{"compound": "Ge2S3", "space_group": "Pnma", "system": "missing Ge atom, 4c site at fractional coordinates (0.05, 0.25, 0.16), growth optimized for forming this defect", "method": "r²SCAN+rVV10 with HSE06 band edges", "remark": "further charges may be stable", "formation energy E_f of the defect with charge 0 for a Fermi level at the top of the valence band [eV]": 1.84, "formation energy E_f of the defect with charge -2 for a Fermi level at the top of the valence band [eV]": 2.89}
{"compound": "CsTl(SO4)2", "space_group": "R-3", "method": "DFT (r2SCAN)", "mean net atomic charge of Cs from Bader analysis [e]": 0.93, "mean net atomic charge of Tl from Bader analysis [e]": 1.87, "mean net atomic charge of S from Bader analysis [e]": 4.06, "mean net atomic charge of O from Bader analysis [e]": -1.37}
{"compound": "RbHf3TiN5", "space_group": "P21/m", "method": "DFT (r2SCAN)", "shear modulus μ [GPa]": 105, "Young's modulus (Y) [GPa]": 262}
{"compound": "Ag2AsS3", "space_group": "Imm2", "system": "biaxially strained by -4.5% in the (100) plane", "method": "DFT (r2SCAN)", "softest optical mode frequency at q = 0 (negative if unstable) [cm-1]": 41.18}
{"compound": "AgPt2S3", "space_group": "P-3m1", "method": "DFT (r2SCAN)", "energy above the ground-state hull [meV atom⁻¹]": 0.0, "cohesive energy of the solid [eV atom⁻¹]": 4.27, "mass density [g cm⁻³]": 8.78, "formation enthalpy with spin-orbit coupling [eV atom⁻¹]": -0.407}
{"compound": "Y6Ge2TeS3", "space_group": "C2/m", "method": "DFT (r2SCAN)", "main component Vzz of the EFG tensor at Ge [×10²¹ V/m²]": -0.76, "EFG asymmetry (Ge)": 0.77, "size of the Ge NMR quadrupolar coupling CQ [MHz]": 3.58, "highest NQR transition frequency for Ge [MHz]": 0.567, "main component Vzz of the EFG tensor at Te [×10²¹ V/m²]": 4.45, "EFG asymmetry (Te)": 0.50}
{"compound": "Ni2AuSn", "space_group": "Fm-3m", "method": "DFT (r2SCAN)", "elastic constant C11 [GPa]": 175, "elastic constant C12 [GPa]": 164, "elastic constant C44 [GPa]": 70.6}
{"compound": "zinc-blende GaAs", "space_group": "F-43m", "system": "defect pair of Te replacing As and a missing As atom", "method": "DFT (r2SCAN)", "remark": "Te_As–v_As can rearrange into a lower defect", "metastable ε(+1/+2) − Ev [eV]": 0.40}